Computed values

- chalcopyrite CdSiSb2: strained cells' stresses (r²SCAN+rVV10) longitudinal modulus, as AMSET was given it 88 GPa
- MgCd7O8 (P3m1): strained cells' stresses (r²SCAN) longitudinal modulus, as AMSET was given it 132 GPa
- rhombohedral Sc1 Se2 Tl1 (R-3m, #166), temperature: 900, bands: hse06, carriers: electrons, doping: 19: strained cells' stresses (r²SCAN) longitudinal modulus, as AMSET was given it 86 GPa
- monoclinic ZnAs2: strained cells' stresses (r²SCAN+rVV10) longitudinal modulus, as AMSET was given it 109 GPa
- Ge3SiTe6 (R3), temperature: 600, bands: hse06, carriers: electrons, doping: 19: strained cells' stresses (r²SCAN+rVV10) longitudinal modulus, as AMSET was given it 31 GPa
- Ca4PdO6 (R-3c): strained cells' stresses (r²SCAN) longitudinal modulus, as AMSET was given it 199 GPa
- CdBe2Se3 (Cmc21), temperature: 600, bands: hse06, carriers: holes, doping: 19: strained cells' stresses (r²SCAN+rVV10) longitudinal modulus, as AMSET was given it 119 GPa
- orthorhombic Bi1 La1 Se3 (Cmcm, #63): strained cells' stresses (r²SCAN+rVV10) longitudinal modulus, as AMSET was given it 101 GPa
- Pb3Te2Se (P-3m1), temperature: 900, bands: hse06, carriers: electrons, doping: 19: strained cells' stresses (r²SCAN+rVV10) longitudinal modulus, as AMSET was given it 85 GPa